{"compound": "S4I2O15", "space_group": "P1", "method": "r2SCAN+rVV10", "C11 [GPa]": 27.6, "C12 [GPa]": 15.5, "C13 [GPa]": 15.4, "C22 [GPa]": 70.9, "C23 [GPa]": 19.6, "C33 [GPa]": 36.7}
{"compound": "LaAu2Si2", "space_group": "I4/mmm", "method": "r²SCAN", "C11 [GPa]": 183, "C12 [GPa]": 60.4, "C13 [GPa]": 95.1, "C33 [GPa]": 192, "C44 [GPa]": 73.9, "C66 [GPa]": 37.2}
{"compound": "monoclinic AgCaSbTe₃", "space_group": "P2₁/m, No. 11", "method": "r2SCAN+rVV10", "C44 [GPa]": 12.6, "C55 [GPa]": 15.8, "C66 [GPa]": 31.0, "C15 [GPa]": -3.1, "C25 [GPa]": -1.0, "C35 [GPa]": -3.3}
{"compound": "triclinic C₆H₁₂Li₂O₁₂S₂", "space_group": "P-1, No. 2", "method": "r2SCAN+rVV10", "C11 [GPa]": 44.9, "C12 [GPa]": 25.2, "C13 [GPa]": 27.4, "C22 [GPa]": 46.8, "C23 [GPa]": 15.6, "C33 [GPa]": 70.0}
{"compound": "Ba3CrS5", "space_group": "P63/mcm", "method": "r²SCAN", "C11 [GPa]": 82.0, "C12 [GPa]": 35.3, "C13 [GPa]": 23.2, "C33 [GPa]": 84.8, "C44 [GPa]": 24.0}
{"compound": "tetragonal CaGe₂PtRu", "space_group": "I-4m2, No. 119", "method": "r²SCAN", "C11 [GPa]": 219, "C12 [GPa]": 88.0, "C13 [GPa]": 69.9, "C33 [GPa]": 175, "C44 [GPa]": 57.6, "C66 [GPa]": 94.2}
{"compound": "triclinic C₁₈H₃₂CuN₂O₈P₂", "space_group": "P-1, No. 2", "method": "r2SCAN+rVV10", "C45 [GPa]": -0.8, "C46 [GPa]": 0.8, "C56 [GPa]": 0.8}
{"compound": "monoclinic C₁₁H₁₇NO", "space_group": "C2, No. 5", "method": "r2SCAN+rVV10", "C46 [GPa]": -0.8}
{"compound": "trigonal barium metatantalate", "space_group": "P-31m, No. 162", "method": "r²SCAN", "C11 [GPa]": 228, "C12 [GPa]": 122, "C13 [GPa]": 50.7, "C33 [GPa]": 94.7, "C44 [GPa]": 30.9, "C15 [GPa]": 16.7}
{"compound": "Ca2Co", "space_group": "C2/m", "method": "r2SCAN+rVV10", "C44 [GPa]": 17.1, "C55 [GPa]": 15.1, "C66 [GPa]": 6.6, "C15 [GPa]": 0.9, "C25 [GPa]": -5.7, "C35 [GPa]": -4.7}
{"compound": "Ba3Sb4", "space_group": "Fdd2", "method": "r2SCAN+rVV10", "C11 [GPa]": 49.1, "C12 [GPa]": 23.0, "C13 [GPa]": 17.2, "C22 [GPa]": 56.1, "C23 [GPa]": 17.6, "C33 [GPa]": 56.8}
{"compound": "orthorhombic Al₅GeRu₆", "space_group": "Cmmm, No. 65", "method": "r²SCAN", "C44 [GPa]": 132, "C55 [GPa]": 131, "C66 [GPa]": 104}